We ran r2SCAN with independent particles and HSE06's gap, at 589 nm on InBF4 (Pnma) and found that its birefringence at 589 nm, if that lies below the direct gap is 0.010 and its refractive index at 589 nm, if that lies below the direct gap is 1.64.